Simulation summary

1. hexagonal CaO [#194], wavelength: 193, thickness: 2000, diameter: 50, bias: 3, gap: HSE06, bands: semilocal: a photodiode's simulation (drift-diffusion, with HSE06's gap and AMSET on r²SCAN's bands) photodiode f_3dB 3.90 GHz, QE at 193 nm 100 %, bandwidth-efficiency product 3.90 GHz, saturation photocurrent density 397.6 A/cm²